* triclinic C7H9ClN4O4S in P-1: r2SCAN+rVV10 calculated minimum vertical gap between the valence and conduction bands 2.07 eV
* 3R-MoSeS: r2SCAN meta-GGA clamped-ion permittivity ε_∞ computed with the r2SCAN functional 12.63
* rhombohedral ZnLaPO in R-3m, T = 300 K: r2SCAN meta-GGA third- to second-order force ratio F_3/F_2 in percent at classical thermal displacements 18, 100 × τ_4ph⁻¹/τ_total⁻¹ for heat-carrying modes 6, percentage contribution of tunneling to thermal conductivity 2
* monoclinic ordered Ge0.5Sn0.5S0.5Se0.5 in Cm: DFT (PBEsol) ΔE_f -0.36 eV/atom